Formula & Symmetry & Functional & Formation energy [eV/atom] \\
\hline
Sc4CS3 & I4/mmm & r2SCAN & -1.84 \\
cesium platinum hydride Cs$_{2}$PtH$_{4}$ & I4/mmm, no. 139 & PET-MAD-S 1.6 (machine-learned potential) & -0.46 \\